r2SCAN with HSE06 band edges gives interstitial Li in α-AlF3 (R-3c) (in the growth that favours it most) (remark: further charges may be stable) an E_form at the VBM (q = +1) of -6.39 eV.
r2SCAN+rVV10 predicts that Ia-3 In2O3(100) on Fd-3m MgSc2S4(100) has a closest atomic contact across the interface of 1.89 Å.
r2SCAN+rVV10 with HSE06 band edges predicts that the As_P defect in K2Mg2AsP (P4mm) (in the growth that favours it most) has a defect formation enthalpy with the Fermi energy at midgap of -0.03 eV.
r2SCAN+rVV10 shifted to the HSE06 gap gives cesium indium aluminum bromide (CsInAl2Br8) (R-3) a direct absorption onset at α = 1 μm⁻¹ of 4.48 eV, a calculated energy difference ΔE (absorption onset minus band gap) of 0.09 eV, a direct absorption onset at α = 10 μm⁻¹ of 4.82 eV, an α_direct at λ = 589 nm of 0.00 per μm and an ideal PCE at 0.5 μm absorber thickness (direct transitions only) of 0.0 %.
r²SCAN gives the Ca-Cu-In compound Ca2Cu2In (C2/c) a Cu quadrupolar coupling magnitude of 29.4 MHz, a highest ν_NQR(Cu) of 14.7 MHz, an In-site V_zz of 2.19 ×10²¹ V/m², an electric field gradient asymmetry η at the indium nucleus of 0.68, an In quadrupolar coupling magnitude of 41.0 MHz and a highest ν_NQR(In) of 6.57 MHz.
r2SCAN+SOC predicts that Zr5Co4Ru (P4/mmm) has a ruthenium orbital moment m_orb for S ∥ c of -0.002 μ_B and an orbital magnetic moment of ruthenium with spins along the a axis of 0.002 μ_B.
MACE-MPA-0 (machine-learned potential) predicts that the Ag-In compound Ag2In3 (C2/m) (remark: without LO-TO splitting) has an ω_max(Γ) of 120 cm⁻¹.
r²SCAN gives platinum gold hydride (Pt2AuH2) (I4/mmm) a formation energy per atom of 0.1 eV atom⁻¹.
GGA-PBEsol predicts that the (11-20) surface of IrO3 (R-3c) (7.2 Å film) has a mean density of states in a window of roughly ±0.2 eV centred on E_F of 0.488 states/eV per atom.
r²SCAN predicts that the Si_C-P_C complex in diamond (carbon) has a charge-state transition level (-/+) referenced to the VBM of 4.08 eV.
r²SCAN predicts that the Ni-Ag-Al compound NiAgAl2 (Fm-3m) has a magnetization M of 0.0 μB per atom.
r2SCAN+D4 gives C16H4Br4N4 (P-1) an atomic volume of 14 Å3/atom.